CsTlB2Cl8 (R-3) | r²SCAN shifted to the HSE06 gap + SOC | ordinary index no at 589 nm (E ⊥ c) 1.77 | c-axis refractive index at 589 nm 1.76
FeBaP2O7 (P2_1/c, No. 14) | r²SCAN+U shifted to the HSE06 gap | refractive index at 589 nm at 33° to the c axis 1.69 | nb(589 nm) 1.69 | principal refractive index at 589 nm (10° from a) 1.70